DFT results

[DFT (r2SCAN)] RhPt2Ge4 in #166: mean Bader basin volume (Rh) = 17.4 Å³, mean Bader basin volume (Pt) = 20.9 Å³, mean Bader basin volume (Ge) = 15.3 Å³